Crystal & Theory & Mobility of electrons at 300 K by AMSET [cm²/(V s)] & Peak power factor with electrons at 300 K by AMSET [μW/(cm K²)] & Seebeck coefficient with 10¹⁹ electrons per cm³ at 300 K by AMSET [μV/K] & Peak figure of merit with electrons at 300 K for an assumed lattice & Mobility of electrons at 300 K by AMSET along the second-best axis [cm²/(V s)] & Rate at which polar phonons scatter electrons in the pure crystal at 300 K [per ps] \\
\hline
kesterite Cu2ZnSiS4 & AMSET without the carriers' screening of phonons (r²SCAN's bands fitted to HSE06's, with spin-orbit coupling) & 273 & 5.6 & -177 & 0.14 & 328 & 16.3 \\